Calculated properties

Crystal  Symmetry  System  Functional  Remark  Result
triclinic Sc2HgSeTe3  P1, #1  -  optPBE-vdW  -  volume 36.0 Å³/atom
cubic CdCu7  Fm-3m, #225  10 GPa  HSE06  -  computed band gap 0.00 eV
orthorhombic LiNaGe4O9  Pca2_1, #29  -  r2SCAN  -  mean electron effective mass 0.41 m_e
tetragonal PdLa5Se4  I4/mmm, #139  -  r2SCAN+rVV10  -  reflectance (450 nm) 23 %; reflectance (550 nm) 27 %; reflectance (633 nm) 24 %; reflectance (650 nm) 26 %
tetragonal TiMgN2  I4_1/amd, #141  -  MACE-MPA-0 (machine-learned potential)  -  lowest optical phonon at the zone centre (negative if imaginary) -140.7 cm⁻¹
tetragonal Al5V4Ti  P4/mmm, #123  -  r2SCAN  -  net magnetic moment 0.00 μB/atom
triclinic Al2Fe3Si3  P-1, #2  -  r2SCAN with spin–orbit coupling  The undoped crystal's own electrons and holes change the coefficient by 10 μV/K or more up to 10¹⁹ per cm³ at 600 K and up to 10²⁰ at 900 K, and the second set's often at heavier doping and lower temperature too. Those values hang on the gap, and on giving electrons and holes the same relaxation time. HSE06 gives these bands a gap of 1.00 eV  undoped conductivity over relaxation time (300 K) 0.0020 ×10¹⁸ per Ω m s; undoped conductivity over relaxation time (600 K) 0.29 ×10¹⁸ per Ω m s; undoped conductivity over relaxation time (900 K) 1.7 ×10¹⁸ per Ω m s
Na2AlScSe4  P2/m  -  HSE06  -  computed band gap 1.77 eV